DFT results

Calculations on CuAlI$_{4}$ (P-42c) with r2SCAN+rVV10 yield a unit cell volume of 422.6 Å³, a number of atoms in the cell of 12 and a volume per atom of 35.22 Å³.

Calculations on LaY$_{3}$Zr$_{4}$O$_{14}$ (R-3m) with r2SCAN yield a volume of the unit cell (hexagonal axes, 66 atoms) of 888.2 Å³.

With SCAN+rVV10, we obtain for Sr$_{2}$NiCu (R3m) a unit cell volume (hexagonal axes, Z = 3) of 351.1 Å³ and a volume per atom of 29.26 Å³.

With PET-OMat-S (machine-learned potential), we obtain for TaVGe (P-62m) a volume of the conventional unit cell (9 atoms) of 138.9 Å³.

With LDA, we obtain for Cd$_{2}$SSe (R3m) a unit cell volume (hexagonal axes) of 303.8 Å³ and a number of formula units Z of 3.

Calculations on Pb3S2I2 (C2/m) with PBEsol yield a volume of the unit cell (Z = 2) of 473.2 Å³ and a volume per atom of 33.80 Å³.

Calculations on Na$_{4}$SeS$_{3}$ (P3m1) with PET-OMat-S (machine-learned potential) yield a volume of the conventional unit cell of 187.6 Å³ and a number of formula units Z of 1.

With SevenNet-l3i5 (machine-learned potential), we obtain for PbHg2ZnSe4 (Pm) a unit cell volume (Z = 1) of 247.1 Å³.

Calculations on Mo$_{2}$Cr (P-3m1) with PBEsol yield a unit cell volume of 43.19 Å³ and a number of formula units Z of 1.

With PBE, we obtain for SrZn2Sb2 (P-3m1) a cell volume (Z = 1) of 139.8 Å³.

Calculations on rhombohedral MoS$_{2}$ with PET-OMat-S+D3(BJ) (machine-learned potential) yield a unit cell volume (hexagonal axes, Z = 3) of 157.1 Å³.

With r2SCAN, we obtain for CdPbSe$_{2}$ (P4/mmm) a conventional cell volume (4 atoms) of 105.2 Å³.

With r2SCAN, we obtain for Fe2NiAl3 (Pmmm) a volume of the unit cell (6 atoms) of 74.46 Å³ and a volume per atom of 12.41 Å³.

With HSE06, we obtain for Zn3PdCu4 (Im-3m) a cell volume (16 atoms) of 211.0 Å³ and a volume per atom of 13.19 Å³.

With r2SCAN, we obtain for Bi$_{2}$O$_{3}$ (C2) a conventional cell volume of 1090 Å³, a number of formula units Z of 12 and a volume per atom of 18.16 Å³.

Calculations on Ba3HfSnPbO9 (P3m1) with BLYP yield a volume of the conventional unit cell of 242.0 Å³ and a number of atoms in the cell of 15.